{"formula": "tetragonal Cr4IrRhSi2", "sg": "P-4m2, No. 115", "xc": "PBEsol", "remark": "doubtful", "unit cell volume (Z = 1) [Å³]": 97.16}
{"formula": "orthorhombic NbO5Ta", "sg": "Immm, No. 71", "xc": "r2SCAN", "volume of the unit cell [Å³]": 387.5, "number of formula units Z": 4, "volume per atom [Å³]": 13.84}
{"formula": "monoclinic MoTaW2", "sg": "P2/m, No. 10", "xc": "SG4", "unit cell volume (Z = 1) [Å³]": 64.20}
{"formula": "monoclinic HfRh", "sg": "P2_1/m, No. 11", "xc": "MS0", "volume of the conventional unit cell [Å³]": 68.73, "number of atoms in the cell": 4}
{"formula": "rhombohedral Bi2O6ScTi", "sg": "R3, No. 146", "xc": "PET-OMat-S (machine-learned potential)", "unit-cell volume (hexagonal axes) [Å³]": 398.4, "number of formula units Z": 3}
{"formula": "Ta2Ru3Ni3", "sg": "Pmmm", "xc": "PET-OMat-S (machine-learned potential)", "cell volume [Å³]": 108.7, "number of formula units Z": 1, "volume per atom [Å³]": 13.58}
{"formula": "NbVAs4", "sg": "Cm", "xc": "PET-OMat-S (machine-learned potential)", "unit cell volume (Z = 2) [Å³]": 209.4, "volume per atom [Å³]": 17.45}
{"formula": "orthorhombic NiO6V2", "sg": "Pbcn, No. 60", "xc": "HSEsol", "unit cell volume (36 atoms) [Å³]": 452.2, "volume per atom [Å³]": 12.56}
{"formula": "monoclinic BiCl2SbTe2", "sg": "Pm, No. 6", "xc": "HSE06+D3", "unit-cell volume (Z = 1) [Å³]": 195.8}
{"formula": "Pt4Pd3In", "sg": "I4/mmm", "xc": "HSE06", "volume of the unit cell (16 atoms) [Å³]": 247.5}
{"formula": "trigonal FeH6K2Li", "sg": "P-3m1, No. 164", "xc": "r2SCAN", "unit cell volume [Å³]": 130.8, "number of formula units Z": 1}
{"formula": "hcp Ni", "sg": "P6_3/mmc, No. 194", "xc": "EAM (force field)", "conventional cell volume (2 atoms) [Å³]": 21.47, "volume per atom [Å³]": 10.73}
{"formula": "trigonal O6TaYZr", "sg": "P312, No. 149", "xc": "PBE0", "unit cell volume [Å³]": 118.9, "number of atoms in the cell": 9, "volume per atom [Å³]": 13.21}
{"formula": "Ba4Te3O", "sg": "Pm-3m", "xc": "r2SCAN", "unit cell volume [Å³]": 319.3, "number of atoms in the cell": 8}
{"formula": "VRuP", "sg": "Pmmn", "xc": "PBEsol", "cell volume (30 atoms) [Å³]": 382.5, "volume per atom [Å³]": 12.75}
{"formula": "tetragonal GeTiY", "sg": "P4/nmm, No. 129", "xc": "PBE", "volume of the unit cell (Z = 2) [Å³]": 126.8, "volume per atom [Å³]": 21.14}
{"formula": "orthorhombic Ag3F6Pd", "sg": "Fmmm, No. 69", "xc": "r2SCAN", "volume of the conventional unit cell (Z = 4) [Å³]": 612.4}
{"formula": "trigonal GeN2Zn", "sg": "P3m1, No. 156", "xc": "PET-OMat-S+D3(BJ) (machine-learned potential)", "unit cell volume (4 atoms) [Å³]": 46.65, "volume per atom [Å³]": 11.66}
{"formula": "CdCl2-type CoCl2", "sg": "R-3m", "xc": "revTPSS", "remark": "it relaxed far from the starting structure", "conventional cell volume (hexagonal axes, Z = 3) [Å³]": 232.7}
{"formula": "trigonal C4HfSi2W", "sg": "P3m1, No. 156", "xc": "r2SCAN", "unit-cell volume [Å³]": 98.17, "number of formula units Z": 1}
{"formula": "tetragonal Al2CoPtRu2", "sg": "P4mm, No. 99", "xc": "PBE", "volume of the conventional unit cell (6 atoms) [Å³]": 81.10}
{"formula": "rhombohedral C2CaO6Sn", "sg": "R-3, No. 148", "xc": "LDA", "unit-cell volume (hexagonal axes) [Å³]": 375.4, "number of formula units Z": 3, "volume per atom [Å³]": 12.51}
{"formula": "rhombohedral AlO2Pt", "sg": "R-3m, No. 166", "xc": "HSE06", "unit-cell volume (hexagonal axes) [Å³]": 123.6, "number of formula units Z": 3}
{"formula": "MgTe", "sg": "Fm-3m", "xc": "PBEsol", "unit cell volume [Å³]": 206.0, "number of formula units Z": 4, "volume per atom [Å³]": 25.76}
{"formula": "PdAgCu3", "sg": "C2/c", "xc": "PBEsol", "volume of the conventional unit cell (Z = 4) [Å³]": 261.6, "volume per atom [Å³]": 13.08}
{"formula": "tetragonal CrF5Rb2", "sg": "P4/mmm, No. 123", "xc": "HSE06", "unit-cell volume [Å³]": 155.3, "number of atoms in the cell": 8}
{"formula": "trigonal O6Ru2Y", "sg": "P-31m, No. 162", "xc": "r2SCAN", "cell volume (Z = 1) [Å³]": 111.2}
{"formula": "Mg2Hg3Zn2S7", "sg": "R3m", "xc": "HSE06", "cell volume (hexagonal axes) [Å³]": 977.3, "number of formula units Z": 3}
{"formula": "Ca3Zn", "sg": "Pnma", "xc": "PBEsol", "unit-cell volume (16 atoms) [Å³]": 524.9}
{"formula": "trigonal CN4Ru2Ta3", "sg": "P3m1, No. 156", "xc": "PBEsol", "cell volume V [Å³]": 104.9, "number of formula units Z": 1, "volume per atom [Å³]": 10.49}
{"formula": "triclinic FeO8V3", "sg": "P1, No. 1", "xc": "r2SCAN+U", "volume of the conventional unit cell (Z = 1) [Å³]": 121.4, "volume per atom [Å³]": 10.12}
{"formula": "YAg2ScS4", "sg": "P2/m", "xc": "r2SCAN", "volume of the unit cell [Å³]": 164.1, "number of atoms in the cell": 8}